WRu3 (space group Imm2) was studied in mBEEF, where its atomic volume equals 13.8 A^3/atom. Within r2SCAN, Ta₃Te₂ (tantalum telluride) (space group I4/mmm, tetragonal) is found to have a modulus of rigidity of 26 GPa and a Young's modulus E of 66 GPa. Se on Si's site in SiSe2 (space group I-42d) was studied in r²SCAN+rVV10 with HSE06 band edges, where its number of unpaired electrons in the +2 charge state equals 0.00, its number of unpaired electrons in the +1 charge state equals 1, its number of unpaired electrons in the 0 charge state equals 0.00, its number of unpaired electrons in the -1 charge state equals 1 and its number of unpaired electrons in the -2 charge state equals 0.00. Cs₂KTiF₆ (cesium potassium titanium fluoride) (space group Immm, orthorhombic) was studied in r²SCAN+U, where its E_hull equals 0.0 meV atom⁻¹ and its density ρ equals 4.11 g/cm^3. MgTa₂Pd₉ intermetallic (space group I4/mmm, tetragonal) was studied in r2SCAN, where its wavelength of the reflectance dip equals 440 nm and its reflectance at the dip equals 56 %. Within r2SCAN, Al2 As1 Ir2 O6 Sb1 Sr4 (space group P4mm, tetragonal) is found to have an E_f of -2.37 eV per atom. Within r2SCAN, V₂RuB₂ (vanadium ruthenium boride) (space group P4/mbm, tetragonal) is found to have an absorptive part of the interband relative permittivity at 3 eV of 24 and an absorptive part of the interband relative permittivity at 5 eV of 12. Within PBEsol, NbNiCo₄ intermetallic (space group F-43m, cubic) is found to have a density ρ of 9.355 g/cm^3, a mean nearest-neighbour distance of 2.421 Å, a lattice constant a of 6.503 Å and an average nearest-neighbor distance at the 16-coordinate Ni site of 2.725 Å.